Computed values

* YScC in P21/m: r2SCAN+rVV10 plasma frequency ω_p 2.45 eV, root-mean-square Fermi velocity 3.32 ×10⁵ m/s, ρ·λ 27.5 ×10⁻¹⁶ Ω m², minimum plasma frequency 1.62 eV, maximum plasma frequency 2.80 eV, ρλ along the most favorable axis 21.2 ×10⁻¹⁶ Ω m²
* GaAl2Sb3 in Cc: HSE06 + SOC Seebeck coefficient S of the undoped material at 900 K -155 μV K⁻¹
* ordered Mg0.5Cd0.5SnP2 in I-4: r2SCAN+rVV10 and r2SCAN (remark: signs depend on the cell's orientation) piezoelectric stress constant (e14) 0.13 C/m², piezoelectric stress constant (e15) 0.02 C/m², piezoelectric stress constant (e31) 0.03 C/m², piezoelectric stress constant (e36) 0.11 C/m²
* YScCS in R3m, (11-20) surface, 7.1 Å film: GGA-PBEsol E_vac − E_VBM 3.45 eV
* ordered Sc3PTe0.5Se1.5 in C2/m: r²SCAN (remark: metallic, and in good metals electrons carry most of the heat) bulk-to-shear modulus ratio 1.55, longitudinal wave speed c_L 5.79 km s⁻¹, transverse elastic wave velocity v_t 3.41 km s⁻¹, mean sound speed 3.78 km s⁻¹, Debye temperature θ_D 409 K, minimum phonon thermal conductivity 0.93 W m⁻¹ K⁻¹
* C7H11NO4 in P2_1: r2SCAN+rVV10 effective electron mass at 3° to the [101] direction 3.1 m0, electron effective mass along [010] 7.4 m0, effective electron mass at 6° to the [10−1] direction 30 m0
* Sr3Ga11 in Immm: r²SCAN volume-normalised absorption cross-section of a small spherical particle in water over 400–700 nm 12 μm²/μm³, volume-normalised absorption cross-section of a small spherical particle in water over 700–1350 nm 4.5 μm²/μm³
* HfFe2Sn in Fm-3m: MVS electronic DOS in a window of about ±0.4 eV centered on the Fermi energy 0.495 states/eV per atom
* Li3NbS3Se in R3m: PET-OMat-S (machine-learned potential) K_0 11 GPa
* LaCo2In9 in P6/mmm: r²SCAN DOS at the Fermi level 0.39 per eV per atom
* Zn2Ge2AsP3 in C2: AMSET without the carriers' screening of phonons (r2SCAN's bands fitted to HSE06's, with spin-orbit coupling) AMSET-calculated mobility at 600 K for a hole concentration of 10¹⁹ cm⁻³ 79 cm²/(V s)
* Ca2Pd2Sn in Immm: r2SCAN-L electronic DOS in a window of about ±0.2 eV centered on the Fermi energy 0.486 states/eV per atom
* SrAlGeH in P3m1: r2SCAN shifted to the HSE06 gap index of refraction at 589 nm for light polarized perpendicular to the c-axis 4.35, c-axis refractive index at 589 nm 3.79
* MgCd2S3 in Cmc2_1: r2SCAN+rVV10 crystallographic density D_x 3.96 g/cc, energy above the lowest-energy combination of other phases 17 meV/atom, crystal binding energy relative to isolated atoms 3.36 eV/atom
* C8H10BLiO10 in P-1: r2SCAN+rVV10 K_0 12 GPa
* Hf6WO6N6 in R-3, (12-32) surface: r²SCAN γ_surf 1.66 J m-2